Simulation summary

Formula	Space group	Functional	Result
trigonal InB2NSb2	P3m1, trigonal	r2SCAN	conventional cell volume 105.8 Å³; number of atoms in the cell 6; volume per atom 17.64 Å³
Hf3ZrO2	C2/m	r2SCAN	conventional cell volume 369.8 Å³; number of atoms in the cell 24
orthorhombic Ti5Nb	Amm2, orthorhombic	r2SCAN	conventional cell volume 208.9 Å³; number of formula units Z 2
tetragonal SrCa4Fe2O8	I4/mmm, tetragonal	PBE+U	conventional cell volume 395.7 Å³; number of atoms in the cell 30